Simulation summary

| crystal | space group | theory | result | lab value |
|---|---|---|---|---|
| SrAg2TiS4 | I222 | r2SCAN shifted to the HSE06 gap | static refractive index n(0) 2.72; ε∞ 7.41; refractive index at 589 nm 2.94; birefringence Δn at long wavelengths 0.026; Δn at 589 nm 0.550; threshold energy for direct absorption of 1 per micrometer 1.03 eV | - |
| AgPuSe2 | P-42_1m | r2SCAN+rVV10 shifted to the HSE06 gap | static refractive index n(0) 2.82; ε∞ 7.97; refractive index at 589 nm 3.56; birefringence Δn at long wavelengths 0.038; Δn at 589 nm 0.096; threshold energy for direct absorption of 1 per micrometer 1.76 eV | - |
| TlAgMoO5 | C2/c | r2SCAN shifted to the HSE06 gap | static refractive index n(0) 2.15; ε∞ 4.62; refractive index at 589 nm 2.29; birefringence Δn at long wavelengths 0.150; Δn at 589 nm 0.222; threshold energy for direct absorption of 1 per micrometer 2.50 eV | - |
| SmMg2H7 | P4_12_12 | r2SCAN shifted to the HSE06 gap | static refractive index n(0) 2.32; ε∞ 5.39; refractive index at 589 nm 2.45; birefringence Δn at long wavelengths 0.028; Δn at 589 nm 0.033; constringence 13 | - |
| NaAg2HfF8 | P2/m | r2SCAN+rVV10 shifted to the HSE06 gap | static refractive index n(0) 1.97; ε∞ 3.86; refractive index at 589 nm 1.34; birefringence Δn at long wavelengths 1.065; Δn at 589 nm 0.823; threshold energy for direct absorption of 1 per micrometer 1.18 eV | - |
| Sr3BiN | P6_3/mmc | r2SCAN+rVV10 shifted to the HSE06 gap | static refractive index n(0) 3.02; ε∞ 9.15; refractive index at 589 nm 3.62; birefringence Δn at long wavelengths 0.199; Δn at 589 nm 0.261; threshold energy for direct absorption of 1 per micrometer 1.11 eV | - |
| SrGa2O4 (strontium gallate) | I-42d | r2SCAN shifted to the HSE06 gap | static refractive index n(0) 1.80; ε∞ 3.22; refractive index at 589 nm 1.82; birefringence Δn at long wavelengths 0.007; Δn at 589 nm 0.007; constringence 41 | - |
| Tm2O2S (thulium oxysulfide) | P-3m1 | r2SCAN shifted to the HSE06 gap | static refractive index n(0) 2.15; ε∞ 4.63; refractive index at 589 nm 2.20; birefringence Δn at long wavelengths 0.002; Δn at 589 nm 0.001; constringence 32 | - |
| Nb3AtBr7 | P3m1 | r2SCAN+rVV10 shifted to the HSE06 gap | static refractive index n(0) 2.71; ε∞ 7.32; refractive index at 589 nm 2.43; birefringence Δn at long wavelengths 0.311; Δn at 589 nm 0.002; threshold energy for direct absorption of 1 per micrometer 1.22 eV | - |
| RbU(PO4)2 | P-3m1 | r2SCAN+U shifted to the HSE06 gap | static refractive index n(0) 1.67; ε∞ 2.80; refractive index at 589 nm 1.71; birefringence Δn at long wavelengths 0.026; Δn at 589 nm 0.026; constringence 24 | - |
| GeTe | Pmmn | r2SCAN+rVV10 shifted to the HSE06 gap | static refractive index n(0) 7.16; ε∞ 51.2; refractive index at 589 nm 4.43; birefringence Δn at long wavelengths 2.020; Δn at 589 nm 3.127; threshold energy for direct absorption of 1 per micrometer 0.58 eV | GeTe (R3m): refractive index 6, electronic permittivity 35 (2e+20 carriers per cm³) |
| Sr2TbPaS6 | P21/c | r2SCAN+rVV10 shifted to the HSE06 gap | static refractive index n(0) 2.37; ε∞ 5.60; refractive index at 589 nm 2.51; birefringence Δn at long wavelengths 0.027; Δn at 589 nm 0.031; constringence 11 | - |
| KMn2O(HPO4)(PO4) | P2_1/m | r2SCAN+U shifted to the HSE06 gap | static refractive index n(0) 1.77; ε∞ 3.14; refractive index at 589 nm 1.83; birefringence Δn at long wavelengths 0.066; Δn at 589 nm 0.093; threshold energy for direct absorption of 1 per micrometer 2.82 eV | - |
| K3YBi2S6 | C2/m | r2SCAN+rVV10 shifted to the HSE06 gap | static refractive index n(0) 2.53; ε∞ 6.41; refractive index at 589 nm 2.74; birefringence Δn at long wavelengths 0.220; Δn at 589 nm 0.302; constringence 9.2 | - |
| CsBiSiO4 | P21/m | r2SCAN shifted to the HSE06 gap | static refractive index n(0) 1.80; ε∞ 3.25; refractive index at 589 nm 1.84; birefringence Δn at long wavelengths 0.059; Δn at 589 nm 0.066; constringence 33 | - |
| C12H6N4 | P-1 | r2SCAN+rVV10 shifted to the HSE06 gap | static refractive index n(0) 1.95; ε∞ 3.82; refractive index at 589 nm 2.07; birefringence Δn at long wavelengths 0.894; Δn at 589 nm 1.108; threshold energy for direct absorption of 1 per micrometer 3.54 eV | - |